When In2 Pt1 Zr6 (space group P-62m, No. 189) is calculated with r²SCAN, the volume of the unit cell (9 atoms) is 200.7 Å³.
We ran r²SCAN on Ag4 Ca1 O3 (space group P1, No. 1) and found that its volume of the unit cell (80 atoms) is 1272 Å³.
We ran rVV10 on SnMoSSe3 (space group P3m1) and found that its volume of the unit cell is 139.3 Å³, its number of atoms in the cell is 6 and its volume per atom is 23.21 Å³.
When Pa2 Ru1 Si3 (space group P6/mmm, No. 191) is calculated with r²SCAN, the volume of the unit cell (Z = 2) is 224.8 Å³.
We ran PBEsol on nickel disilicide (space group Fm-3m, No. 225) and found that its volume of the unit cell is 156.7 Å³ and its number of atoms in the cell is 12.
We ran BLYP on Au1 Cu1 In4 (space group P4/mmm, No. 123) and found that its volume of the unit cell is 155.1 Å³ and its number of atoms in the cell is 6.
We ran r²SCAN on RbLi2(OH)3 (space group P21/m) and found that its volume of the unit cell is 181.4 Å³, its number of atoms in the cell is 18 and its volume per atom is 10.08 Å³.
We ran r2SCAN+rVV10 on VCr2CoAs3 (space group P-3m1) and found that its volume of the unit cell is 211.1 Å³ and its number of formula units Z is 2.
When N3 Sc2 Y1 (space group P-3m1, No. 164) is calculated with r²SCAN, the volume of the unit cell is 74.70 Å³ and the number of atoms in the cell is 6.
When LiCl (space group F-43m) is calculated with MACE-MPA-0 (machine-learned potential), the volume of the unit cell is 172.1 Å³ and the number of atoms in the cell is 8.
We ran PBEsol on B1 Ga4 P5 (space group I-4, No. 82) and found that its volume of the unit cell (20 atoms) is 360.6 Å³.
We ran PBEsol on C2 Ni6 S1 Sc1 Te1 (space group Pm, No. 6) and found that its volume of the unit cell is 145.4 Å³, its number of atoms in the cell is 11 and its volume per atom is 13.22 Å³.
We ran r²SCAN on barium hydride nitride (space group R-3m, No. 166) and found that its volume of the unit cell (hexagonal axes, Z = 3) is 288.1 Å³.
We ran PET-OMAD-S+D3(BJ) (machine-learned potential) on Al4 As1 P3 (space group R3m, No. 160) and found that its volume of the unit cell (hexagonal axes) is 492.1 Å³, its number of atoms in the cell is 24 and its volume per atom is 20.51 Å³.
We ran r²SCAN on CaIrAl4Si2 (space group P4/mmm) and found that its volume of the unit cell is 143.5 Å³ and its number of atoms in the cell is 8.
When C$_7$H$_6$FN$_3$O$_4$S$_2$ (space group P1, No. 1) is calculated with rVV10, the volume of the unit cell is 254.5 Å³ and the number of atoms in the cell is 23.
We ran rigid-ion Morse (force field) on Mg2 O6 Si1 Ti1 (space group R3, No. 146) and found that its volume of the unit cell (hexagonal axes) is 287.4 Å³ and its number of formula units Z is 3.
We ran SCAN on LaYGaSn (space group Amm2) and found that its volume of the unit cell is 222.4 Å³ and its number of atoms in the cell is 8.
We ran MACE-MPA-0 (machine-learned potential) on Cd1 Pb1 Te2 (space group R-3m, No. 166) and found that its volume of the unit cell (hexagonal axes, 12 atoms) is 382.5 Å³.
When Cr1 Ni6 Sn1 (space group P4/mmm, No. 123) is calculated with PBEsol, the volume of the unit cell (Z = 1) is 92.21 Å³ and the volume per atom is 11.53 Å³.
When SiB6 (space group Pm-3m) is calculated with r2SCAN0, the volume of the unit cell is 69.51 Å³ and the number of atoms in the cell is 7.
When Ge2 Ho1 Mn6 Sn4 (space group P6/mmm, No. 191) is calculated with PBE, the volume of the unit cell (13 atoms) is 215.0 Å³.
When Al2 Co2 Ga1 (space group P3m1, No. 156) is calculated with PBEsol, the volume of the unit cell (Z = 1) is 66.23 Å³.
We ran r2SCAN+rVV10 on K2 Na1 Sb1 (space group F-43m, No. 216) and found that its volume of the unit cell is 518.1 Å³ and its number of formula units Z is 4.
When silicon(IV) oxide (space group Cc, No. 9) is calculated with TM, the volume of the unit cell (Z = 8) is 344.7 Å³.
We ran HSE06 on divanadium nitride (space group Pnnm, No. 58) and found that its volume of the unit cell is 60.34 Å³, its number of formula units Z is 2 and its volume per atom is 10.06 Å³.
We ran r²SCAN on O6 Pb2 Sb1 Y1 (space group C2, No. 5) and found that its volume of the unit cell is 871.2 Å³ and its number of atoms in the cell is 60.
When hafnium titanate (space group P2$_1$/m, No. 11) is calculated with PBE, the volume of the unit cell (12 atoms) is 141.8 Å³.
When Mg1 Nb1 Ni2 (space group Fm-3m, No. 225) is calculated with r²SCAN, the volume of the unit cell is 221.9 Å³, the number of atoms in the cell is 16 and the volume per atom is 13.87 Å³.
We ran r2SCAN+rVV10 on In2 S1 Se1 (space group Cm, No. 8) and found that its volume of the unit cell is 671.0 Å³ and its number of formula units Z is 6.
We ran MACE-MPA-0+D3(BJ) (machine-learned potential) on Cs2 Se3 Sn1 (space group Cmcm, No. 63) and found that its volume of the unit cell (24 atoms) is 906.6 Å³ and its volume per atom is 37.77 Å³.
When N2 Nb1 V1 (space group Imm2, No. 44) is calculated with PBE, the volume of the unit cell is 78.84 Å³, the number of atoms in the cell is 8 and the volume per atom is 9.855 Å³.